Task: estimate the r2SCAN+rVV10 result for Ge–Sb–Se glass (18 at.% Ge, 6 at.% Sb and 76 at.% Se) (remark: a learned potential made the glass).
Answer: high-frequency dielectric constant ε$_{∞}$ 7.09 and static dielectric constant (electronic + ionic) 10.3

Q: What does r2SCAN+rVV10 give for LaSiTaO$_{x}$ glass (La:Si:Ta = 53:30:17) (remark: a learned potential made the glass)?
A: The high-frequency dielectric constant ε$_{∞}$ is 3.63 and the static dielectric constant (electronic + ionic) is 17.5.

Q: What does r2SCAN+rVV10 give for ZnGeInSnO$_{x}$ glass (Zn:Ge:In:Sn = 58:22:14:6) (remark: a learned potential made the glass)?
A: The high-frequency dielectric constant ε$_{∞}$ is 3.90 and the static dielectric constant (electronic + ionic) is 12.6.

Q: What does r2SCAN+rVV10 give for amorphous Zn62In24Ga14 oxide (remark: a learned potential made the glass)?
A: The high-frequency dielectric constant ε$_{∞}$ is 4.29 and the static dielectric constant (electronic + ionic) is 13.8.

Task: estimate the r2SCAN+rVV10 result for Ge–Si–Te–Se glass (26 at.% Ge, 18 at.% Si, 19 at.% Te and 37 at.% Se) (remark: a learned potential made the glass).
Answer: high-frequency dielectric constant ε$_{∞}$ 8.73 and static dielectric constant (electronic + ionic) 14.0

Task: estimate the r2SCAN+rVV10 result for amorphous Si68B17La15 oxide (remark: a learned potential made the glass).
Answer: high-frequency dielectric constant ε$_{∞}$ 2.44 and static dielectric constant (electronic + ionic) 6.34

Task: estimate the r2SCAN+rVV10 result for LaScTiZrO$_{x}$ glass (La:Sc:Ti:Zr = 35:26:23:16) (remark: a learned potential made the glass).
Answer: high-frequency dielectric constant ε$_{∞}$ 4.48 and static dielectric constant (electronic + ionic) 23.0

Q: What does r2SCAN+rVV10 give for amorphous Si68Y20B12 oxynitride with 60% N (remark: a learned potential made the glass)?
A: The high-frequency dielectric constant ε$_{∞}$ is 3.58 and the static dielectric constant (electronic + ionic) is 9.01.

Q: What does r2SCAN+rVV10 give for InSiMgO$_{x}$ glass (In:Si:Mg = 58:25:17) (remark: a learned potential made the glass)?
A: The high-frequency dielectric constant ε$_{∞}$ is 3.58 and the static dielectric constant (electronic + ionic) is 11.6.

Q: What does r2SCAN+rVV10 give for ZnGaHfO$_{x}$ glass (Zn:Ga:Hf = 53:38:9) (remark: a learned potential made the glass)?
A: The high-frequency dielectric constant ε$_{∞}$ is 3.87 and the static dielectric constant (electronic + ionic) is 13.2.

Q: What does r2SCAN+rVV10 give for TiTaLaO$_{x}$ glass (Ti:Ta:La = 63:24:13) (remark: a learned potential made the glass)?
A: The high-frequency dielectric constant ε$_{∞}$ is 5.04 and the static dielectric constant (electronic + ionic) is 24.9.

Task: estimate the r2SCAN+rVV10 result for SiKO$_{x}$ glass (Si:K = 70:30) (remark: a learned potential made the glass; the cells have voids).
Answer: high-frequency dielectric constant ε$_{∞}$ 2.17 and static dielectric constant (electronic + ionic) 6.12

Q: What does r2SCAN+rVV10 give for Al-Hf-Si-Zr-O-N glass (cation ratio Al:Hf:Si:Zr = 35:24:24:17, N/(N+O) = 0.09) (remark: a learned potential made the glass)?
A: The high-frequency dielectric constant ε$_{∞}$ is 3.63 and the static dielectric constant (electronic + ionic) is 13.4.

Task: estimate the r2SCAN+rVV10 result for amorphous Si oxynitride with 50% N (remark: a learned potential made the glass).
Answer: high-frequency dielectric constant ε$_{∞}$ 3.04 and static dielectric constant (electronic + ionic) 5.84